tetragonal strontium stannate by DFT (r2SCAN) -> volume of the unit cell (Z = 4) 266.4 Å³, volume per atom 13.32 Å³
AgFeCl6 in #10 by r²SCAN+U+rVV10 -> conventional cell volume (Z = 2) 379.8 Å³
In7As2Sb5 in #160 by DFT-PBEsol -> unit cell volume (hexagonal axes) 1376 Å³, number of atoms in the cell 42
Sb2Ga2PAs3 in #6 by DFT-PBEsol -> unit cell volume 204.9 Å³, number of formula units Z 1
Nb2CS MAX phase in #194 by DFT (r2SCAN) -> unit cell volume (Z = 2) 110.5 Å³, volume per atom 13.81 Å³
Na6PBi in #187 by SevenNet-0 (machine-learned potential) -> unit cell volume 222.8 Å³, number of formula units Z 1
HfFeIr4Zn2 in #123 by DFT (r2SCAN) -> volume of the conventional unit cell 115.4 Å³, number of formula units Z 1, volume per atom 14.42 Å³
CaCu2Si in R3m by DFT (r2SCAN) -> unit-cell volume (hexagonal axes) 219.8 Å³, number of formula units Z 3
SrMg2Sb2 in #139 by DFT (r2SCAN) -> cell volume 294.5 Å³, number of formula units Z 2
Hf5TiC6 in #12 by DFT (r2SCAN) -> unit cell volume (Z = 2) 291.1 Å³
HfRuCoAl in #216 by DFT (r2SCAN) -> conventional cell volume (Z = 4) 228.4 Å³
ErNi4In in #216 by DFT-PBEsol -> cell volume V (Z = 4) 331.6 Å³
Hf2ZrS6 in #71 by MACE-MPA-0 (machine-learned potential) -> volume of the unit cell (Z = 2) 365.1 Å³, volume per atom 20.28 Å³
TiTaWAl in #99 by DFT (r2SCAN) -> unit cell volume 65.70 Å³, number of formula units Z 1
Sr4HfGe3O12 in P-1 by MACE-MPA-0 (machine-learned potential) -> conventional cell volume (20 atoms) 241.0 Å³, volume per atom 12.05 Å³
Ag2TiSnO6 in #5 by r²SCAN+rVV10 -> unit cell volume (Z = 2) 291.8 Å³
Zr3GeO8 in #215 by DFT (LDA) -> unit cell volume (12 atoms) 125.7 Å³, volume per atom 10.48 Å³
FeB in I41/amd by DFT-PBEsol -> unit-cell volume 124.7 Å³, number of atoms in the cell 16, volume per atom 7.793 Å³
V3Re4N6 in #187 by DFT (r2SCAN) -> unit cell volume 127.8 Å³, number of atoms in the cell 13, volume per atom 9.830 Å³
WPtCu in #129 by MACE-MPA-0 (machine-learned potential) -> volume of the conventional unit cell 88.25 Å³, number of atoms in the cell 6
GaB4As5 in Cm by HISS -> unit cell volume (20 atoms) 299.1 Å³
InGaAl2Sb4 in Pmm2 by PET-OMAD-S (machine-learned potential) -> unit cell volume (8 atoms) 241.7 Å³
BaNb3S6 in #189 by DFT (r2SCAN) -> cell volume (10 atoms) 235.1 Å³, volume per atom 23.51 Å³
ZnMoO4 in I41/a by DFT (r2SCAN) -> volume of the conventional unit cell 269.0 Å³, number of atoms in the cell 24